Calculated properties

compound; space group; functional; remark; magnetic moment [μB/formula unit]
Au2GeInLi4; P-4m2, #115; DFT-r2SCAN; -; 0.00
ThCr2Si2-type As2BaRh2; -; DFT-r2SCAN; -; 0.00
MgLa2FeO6; R-3; BEEF-vdW; another spin order may be lower; 2.0
Co5Fe3; Cmmm; DFT (LDA); -; 15.82
Al7As8BiGa8P8; P1, #1; r2SCANh; -; 0.00
B4Co2Fe; Immm, #71; HISS; another spin order may be lower; 4.13
Co6Pt3Rh; P3m1, #156; mTASK; another spin order may be lower; 13.57
CuSe2O5; C2/c; r2SCAN+D3(BJ); "not the ground state; doubtful"; 1.00
AlC18Rh17V36; P-6m2, #187; DFT-r2SCAN; -; 0.00
copper(I) hexafluoroantimonate (CuSbF6); P3m1, #156; r2SCAN+D3(BJ); another spin order may be lower; 0.67
germanium dioxide (GeO2); Fdd2, #43; r2SCAN+rVV10; -; 0.00
IrScSi; Pnma, #62; r2SCAN+rVV10; -; 0.00